Computed values

With HSE06, we obtain for Be$_4$ZnCd$_3$S$_2$Te$_6$ (#42) a unit-cell volume (64 atoms) of 1613 Å³ and a volume per atom of 25.20 Å³. Calculations on TiFeO$_3$ (#161) with LDA (remark: not the ground state) yield a unit-cell volume (hexagonal axes) of 294.1 Å³, a number of formula units Z of 6 and a volume per atom of 9.802 Å³. Calculations on TiV2Mn (Fm-3m) with HSE06 yield a volume of the unit cell of 205.0 Å³, a number of atoms in the cell of 16 and a volume per atom of 12.81 Å³. Calculations on TaAu$_2$Cu (#99) with r2SCAN yield a unit cell volume (Z = 1) of 64.21 Å³. Calculations on Sr$_3$P$_4$ (#43) with r2SCAN yield a cell volume of 1463 Å³, a number of atoms in the cell of 56 and a volume per atom of 26.13 Å³. Calculations on CsInO$_2$ (#194) with MACE-MPA-0 (machine-learned potential) yield a conventional cell volume (8 atoms) of 141.1 Å³ and a volume per atom of 17.63 Å³. With PBEsol, we obtain for HfZr$_3$Pt$_4$Ga$_2$Bi$_2$ (#5) a cell volume V of 501.2 Å³ and a number of atoms in the cell of 24. Calculations on SrRhH$_3$ (#221) with PBEsol yield a cell volume V of 51.90 Å³ and a number of formula units Z of 1. Calculations on silver cobaltite (#194) with r²SCAN+U+rVV10 yield a conventional cell volume (16 atoms) of 172.6 Å³. Calculations on La$_5$Sb$_2$NSe (#123) with r²SCAN+rVV10 yield a conventional cell volume (9 atoms) of 266.2 Å³. Calculations on Lu$_2$Sc$_6$AlN$_9$ (#148) with HSE06 yield a conventional cell volume (hexagonal axes) of 621.0 Å³ and a number of formula units Z of 3. With r2SCAN, we obtain for NaLiCe$_2$S$_4$ (#74) a unit-cell volume of 771.8 Å³ and a number of atoms in the cell of 32. With r2SCAN, we obtain for CdGeBi$_2$ (#122) a unit-cell volume of 557.4 Å³, a number of atoms in the cell of 16 and a volume per atom of 34.83 Å³. With EAM (force field), we obtain for WMo (#12) a volume of the unit cell of 190.4 Å³ and a number of formula units Z of 6. Calculations on Li$_2$MgAl$_4$Te$_8$ (#81) with r²SCAN+rVV10 yield a unit cell volume of 466.1 Å³, a number of formula units Z of 1 and a volume per atom of 31.07 Å³. Calculations on NaInO2 (R-3m) with CHGNet 0.3.0 (machine-learned potential) yield a cell volume (hexagonal axes, Z = 3) of 154.5 Å³. With r2SCAN, we obtain for YRuAl (#62) a unit cell volume of 452.2 Å³ and a number of formula units Z of 8. With PET-OMat-S (machine-learned potential), we obtain for YIrSi (#62) a cell volume V of 216.8 Å³ and a number of formula units Z of 4. With MACE-MPA-0 (machine-learned potential), we obtain for Ta$_2$Ti$_2$Ir$_3$Rh (#69) a unit cell volume (Z = 4) of 496.8 Å³ and a volume per atom of 15.53 Å³. With rev-vdW-DF2, we obtain for HgGaCl (#156) a conventional cell volume (Z = 1) of 84.99 Å³ and a volume per atom of 28.33 Å³. With PET-OMAD-S (machine-learned potential), we obtain for Ti$_3$Si$_5$C$_8$ (#81) a cell volume V of 181.6 Å³ and a number of atoms in the cell of 16. With PBE, we obtain for lithium orthoarsenate (#31) a unit cell volume of 173.5 Å³, a number of atoms in the cell of 16 and a volume per atom of 10.84 Å³. With r2SCAN, we obtain for Fe5Ga2Si (I4/mmm) a unit cell volume of 195.7 Å³ and a number of formula units Z of 2. With HSE06, we obtain for CdZn$_7$O$_8$ (#156) a unit cell volume of 200.7 Å³ and a number of formula units Z of 1.